First-principles data

[r2SCAN] Mg14MnAl in Amm2, No. 38: mean Bader charge on manganese atoms = -3.27 e, mean Bader charge on aluminum atoms = -3.26 e
[r2SCAN+rVV10] RbGdMgSe3 in Cmcm: energy separation to the next valence band of the same spin = 0.00 eV
[r2SCAN+rVV10] Ba2LaSnSe5 in Cmc21, No. 36: stiffness matrix element C11 = 87.5 GPa, stiffness matrix element C12 = 24.2 GPa, stiffness matrix element C13 = 30.3 GPa, stiffness matrix element C22 = 45.9 GPa, stiffness matrix element C23 = 23.6 GPa, stiffness matrix element C33 = 46.4 GPa
[r2SCAN] Sc3Mn2RhGe3 in Amm2: average Bader volume per Sc atom = 11.3 Å3, average Bader volume per Mn atom = 14.8 Å3, average Bader volume per Rh atom = 20.8 Å3, average Bader volume per Ge atom = 23.1 Å3
[r2SCAN+rVV10 with HSE06 band edges] ordered InAs0.5P0.5 in P-4m2, No. 115, O_P defect: unpaired-spin count for q = +1 = 0.00, unpaired-spin count for q = 0 = 1
[PBEsol+DMFT] W4Ni3 in P6/mmm, No. 191: max. long-lived d moment (PM state) = 0.130 μ_B, maximum instantaneous local moment of a d shell = 1.076 μ_B, quasiparticle mass enhancement = 1.212
[HISS] V6AlFeN2 in Amm2, No. 38: density of states N(E) averaged over approximately E_F ± 0.4 eV = 0.448 states/eV per atom, alloy formation enthalpy from the Cmcm parent compounds V3FeN and V3AlN = 11.37 meV atom⁻¹
[r2SCAN+rVV10] La5AuS4 in C2/m, No. 12: compression modulus = 79 GPa
[LAK] InB2N2P in P3m1, No. 156 (remark: doubtful: it includes the strain energy of another functional's geometry): ΔE_f = -0.02 eV/atom
[r2SCAN] YNiRuGa2 in I-4m2: Ga 4s orbital occupancy per atom = 1.1, occupied Ga 4s band center relative to the Fermi level = -7.00 eV, Ga 4p orbital occupancy per atom = 2.4, occupied Ga 4p band center relative to the Fermi level = -2.84 eV
[r2SCAN with HSE06 band edges] (H3O)LiSO4 in Pna21, No. 33, Na_Li defect, under the most favorable growth conditions for the defect: ΔE_f(q = 0) with the Fermi energy at the VBM = 0.41 eV
[r2SCAN] BaBi2O5 in Cmcm, No. 63: ratio of absorption cross-section to particle volume for a small sphere suspended in water at wavelengths of 400 to 700 nm = 15 μm²/μm³, ratio of absorption cross-section to particle volume for a small sphere suspended in water at wavelengths of 700 to 1350 nm = 6.3 μm²/μm³
[PBEsol] CoNiTe2O2 in P4mm, No. 99, biaxial ε_∥ = -2.4%, (001) plane: a-axis length = 3.606 Å, c lattice constant = 7.860 Å, crystallographic density D_x = 6.577 g/cm³, avg. NN distance r_NN = 2.064 Å, shortest Ni nearest-neighbour distance = 1.883 Å, longest Ni bond length in the first coordination shell = 1.883 Å
[r2SCAN+D3(BJ)-ATM] CuAu in P6/mmm: density of states N(E) averaged over approximately E_F ± 0.2 eV = 0.307 states/eV per atom
[DD-RSH-CAM+SOC] ordered Ba0.75Sr0.25C2 in C2, No. 5, sheared by +1.8% between the [100] and [010] axes: calculated energy gap = 4.84 eV
[r2SCAN] PdAg4Au in C2/m, No. 12: N_4d(E_F) of Pd in states/(eV·Pd atom) = 0.22, N_4d(E_F) of Ag in states/(eV·Ag atom) = 0.042, N_5d(E_F) of Au in states/(eV·Au atom) = 0.065